DFT results

r²SCAN run on Ruddlesden-Popper barium orthostannate (I4/mmm), T = 600 K finished: lattice thermal conductivity (κl) along [100] = 3.3 W/(m·K), lattice thermal conductivity along the b axis = 3.3 W/(m·K), c-axis phonon thermal conductivity kph = 2.5 W/(m·K)
r²SCAN+U run on tetragonal Rb2NaMnF6 (I4/mmm), T = 300 K finished: lattice thermal conductivity (κl) along [100] = 1.6 W/(m·K), lattice thermal conductivity along the b axis = 1.6 W/(m·K), c-axis phonon thermal conductivity kph = 1.7 W/(m·K)
r²SCAN run on tetragonal SmBi2O4Cl (P4/mmm), T = 300 K finished: lattice thermal conductivity (κl) along [100] = 8.9 W/(m·K), lattice thermal conductivity along the b axis = 8.9 W/(m·K), c-axis phonon thermal conductivity kph = 1.2 W/(m·K)
r²SCAN+rVV10 run on tetragonal vanadyl phosphate (P4/n), T = 600 K finished: phononic part of the thermal conductivity = 5.0 W/(m·K), isotopically pure lattice thermal conductivity = 5.0 W/(m·K), phonon thermal conductivity κph in grains of size 100 nm = 4.0 W/(m·K), phononic thermal diffusivity = 1.5 mm²/s, volumetric heat capacity at constant volume = 3.25 MJ/(m³ K), Cv-weighted anharmonic phonon linewidth as % of frequency = 3.0
r²SCAN run on orthorhombic yttrium sulfide (Pnma), T = 600 K finished: phononic part of the thermal conductivity = 1.9 W/(m·K), isotopically pure lattice thermal conductivity = 1.9 W/(m·K), phonon thermal conductivity κph in grains of size 100 nm = 1.6 W/(m·K), phononic thermal diffusivity = 1.0 mm²/s, volumetric heat capacity at constant volume = 1.87 MJ/(m³ K), Cv-weighted anharmonic phonon linewidth as % of frequency = 3.4
r²SCAN run on rhombohedral NaBa3NbO6 (R-3c), T = 600 K finished: phononic part of the thermal conductivity = 1.7 W/(m·K), isotopically pure lattice thermal conductivity = 1.7 W/(m·K), phonon thermal conductivity κph in grains of size 100 nm = 1.5 W/(m·K), phononic thermal diffusivity = 0.73 mm²/s, volumetric heat capacity at constant volume = 2.39 MJ/(m³ K), Cv-weighted anharmonic phonon linewidth as % of frequency = 7.0
r²SCAN+U run on ZnMnSn2O6 (R3), at 600 K finished: lattice thermal conductivity (κl) along [100] = 3.4 W/(m·K), lattice thermal conductivity along the b axis = 3.4 W/(m·K), c-axis phonon thermal conductivity kph = 2.5 W/(m·K)
r²SCAN run on tetragonal NiAl2S4 (P4122), T = 600 K finished: lattice thermal conductivity (κl) along [100] = 5.9 W/(m·K), lattice thermal conductivity along the b axis = 5.9 W/(m·K), c-axis phonon thermal conductivity kph = 6.3 W/(m·K)